Within DFT (r2SCAN), LaRu<sub>4</sub>Bi<sub>12</sub> (Im-3, no. 204) is found to have a magnetic moment of 0.00 μB/formula unit.
Within DFT-PBE, Cs<sub>2</sub>MnVCl<sub>6</sub> (Fm-3m, no. 225) is found to have a magnetic moment of 0.00 μB/formula unit.
RuAg<sub>2</sub>CuO<sub>4</sub> (P2/m, no. 10) was studied in hybrid DFT (HSE06) (remark: doubtful; other calculations of this phase find no net moment), where its magnetic moment equals 1.00 μB/formula unit.
Within DFT (r2SCAN), MoP<sub>2</sub> (Cmc2<sub>1</sub>, no. 36) is found to have a magnetic moment of 0.00 μB/formula unit.
Hf<sub>2</sub>GaC (P6<sub>3</sub>/mmc, no. 194) was studied in r2SCAN+rVV10, where its magnetic moment equals 0.00 μB/formula unit.
VCl<sub>3</sub> (C2/m, no. 12) was studied in HSE06+D3(BJ) (remark: another spin order may be lower), where its magnetic moment equals 2.0 μB/formula unit.
Cd<sub>15</sub>ZnO<sub>16</sub> (Im-3m, no. 229) was studied in hybrid DFT (HSE06), where its magnetic moment equals 0.00 μB/formula unit.
Zr<sub>8</sub>TaN<sub>9</sub> (I4/mmm, no. 139) was studied in DFT (r2SCAN), where its magnetic moment equals 0.00 μB/formula unit.
Mn<sub>5</sub>O<sub>8</sub> (C2/m, no. 12) was studied in r2SCANh, where its magnetic moment equals 0.00 μB/formula unit.
HfCrAl<sub>4</sub> (Pmma, no. 51) was studied in DFT-PBEsol (remark: other calculations of this phase find no net moment), where its magnetic moment equals 1.04 μB/formula unit.
Within BEEF-vdW, Sc<sub>3</sub>CoNi<sub>2</sub> (P4/mmm, no. 123) is found to have a magnetic moment of 0.37 μB/formula unit.
TiMnAl2 (P4/mmm) was studied in hybrid DFT (HSE06), where its magnetic moment equals 4.69 μB/formula unit.
Within rev-vdW-DF2, As<sub>2</sub>Te<sub>2</sub>Se (R-3m, no. 166) is found to have a magnetic moment of 0.00 μB/formula unit.
MoCoNi (P3m1, no. 156) was studied in DFT (LDA) (remark: doubtful; another spin order may be lower), where its magnetic moment equals 0.63 μB/formula unit.
Ni<sub>2</sub>TiVO<sub>6</sub> (R3, no. 146) was studied in PBE+U (remark: another spin order may be lower), where its magnetic moment equals 5.0 μB/formula unit.
Within DFT (r2SCAN), Ru2ZrSb (I4/mmm) is found to have a magnetic moment of 1.0 μB/formula unit.
CsTlCl<sub>2</sub> (Fm-3m, no. 225) was studied in r2SCAN+rVV10, where its magnetic moment equals 0.00 μB/formula unit.
NbFe<sub>2</sub>Rh<sub>3</sub> (C2/m, no. 12) was studied in DFT (r2SCAN) (remark: the magnetic order is undecided), where its magnetic moment equals 6.60 μB/formula unit.
SnP<sub>2</sub>Se<sub>3</sub>S<sub>3</sub> (R3, no. 146) was studied in r2SCAN+rVV10, where its magnetic moment equals 0.00 μB/formula unit.
Ag<sub>3</sub>F<sub>5</sub> (C2/m, no. 12) was studied in DFT (r2SCAN), where its magnetic moment equals 1.00 μB/formula unit.
Within hybrid DFT (HSE06), B<sub>2</sub>O<sub>3</sub> (P4<sub>1</sub>2<sub>1</sub>2, no. 92) is found to have a magnetic moment of 0.00 μB/formula unit.
Mo3Al2Si4 (C222) was studied in DFT (r2SCAN), where its magnetic moment equals 0.00 μB/formula unit.
CoNi4Ru2Al4 (P3m1) was studied in DFT (r2SCAN) (remark: another spin order may be lower), where its magnetic moment equals 3.50 μB/formula unit.
Ca<sub>2</sub>Fe<sub>7</sub>O<sub>11</sub> (C2/m, no. 12) was studied in r2SCAN+U, where its magnetic moment equals 0.00 μB/formula unit.
Within rev-vdW-DF2, NaYS<sub>4</sub> (P4/nbm, no. 125) is found to have a magnetic moment of 0.00 μB/formula unit.
Fr4RaSr2CaBi4 (Pmn21) was studied in r2SCAN+rVV10, where its magnetic moment equals 0.00 μB/formula unit.
Within DFT (r2SCAN), Mn5Au7 (C2/m) (remark: another spin order may be lower) is found to have a magnetic moment of 21.80 μB/formula unit.
Within vdW-DF-C09, Ti<sub>2</sub>ZrMoSe<sub>3</sub>S<sub>5</sub> (Cm, no. 8) (remark: another spin order may be lower) is found to have a magnetic moment of 1.13 μB/formula unit.
MoPt12Ga3 (P4/mmm) was studied in DFT (r2SCAN), where its magnetic moment equals 0.72 μB/formula unit.
Within LAK, L21 Fe<sub>2</sub>MnSi is found to have a magnetic moment of 9.14 μB/formula unit.
Al<sub>9</sub>P (Pmm2, no. 25) was studied in DFT (r2SCAN), where its magnetic moment equals 0.00 μB/formula unit.
Hf<sub>2</sub>Co<sub>3</sub>CuAl<sub>2</sub> (P3m1, no. 156) was studied in DFT (r2SCAN), where its magnetic moment equals 0.00 μB/formula unit.